DFT results

Within r2SCAN, the (110) surface of Hf₂NbSi₂ in P4/mbm, no. 127 (a half-occupied layer of Si termination above Hf₂Si₂) is found to have a work function of 4.72 eV. Within r2SCAN, the (111) surface of VOs in Pm3̄m, no. 221 (a half-occupied layer of Os termination above V) is found to have a work function of 4.31 eV. The (110) surface of Nb₂RhCo in P4/mmm, no. 123 (5.9-Å-thick slab) was studied in HSE06, where its work function equals 4.20 eV. The (011) surface of CaMgB₁₄ in Imma, no. 74 (CaB₂ termination above 2 B) was studied in r2SCAN, where its work function equals 3.79 eV.